Computed values

| crystal | space group | method | remark | result |
|---|---|---|---|---|
| Co₄PdCu | P-6, No. 174 | DFT-LDA | another spin order may be lower | magnetic moment 6.84 μB per formula unit |
| Li₅MgSbSe₂ | Imm2, No. 44 | r2SCAN+rVV10 | - | total magnetic moment 0.00 μB per formula unit |
| BaCu₃Ru₄O₁₂ | Im-3, No. 204 | DFT (PBE) | another spin order may be lower | magnetic moment 3.37 μB per formula unit |
| Hf₂TcSi₂ | P4/mbm, No. 127 | r2SCAN meta-GGA | the magnetic order is undecided | magnetic moment 0.32 μB/formula unit |
| Ni₃Fe | P4/nmm, No. 129 | BLYP | another spin order may be lower | magnetic moment 4.37 μB/formula unit |
| Pt₂Nb₁₁N₁₀ | R3m, No. 160 | r2SCAN meta-GGA | - | total magnetic moment 0.00 μB per formula unit |
| Re₃Fe | P6₃/mmc, No. 194 | r2SCAN meta-GGA | - | total magnetic moment 1.73 μB per formula unit |
| Ba₂Ni₃O₅ | I-4m2, No. 119 | r2SCAN meta-GGA | - | magnetic moment per formula unit 0.00 μB |